Crystal & Method & Result \\
\hline
double perovskite Ba$_2$ZnWO$_6$ & r2SCAN meta-GGA & electron polaron level below the CBM 1.32 eV; energy gain on self-trapping of an excess electron 0.43 eV; self-trapping energy of a metal- or metalloid-centered electron polaron 0.43 eV \\
alpha-Ti(HPO$_4$)$_2$·H$_2$O & r2SCAN+rVV10 & electron polaron level below the CBM 1.81 eV; energy gain on self-trapping of an excess electron 0.83 eV; depth of the self-trapped electron level on Ti 1.81 eV \\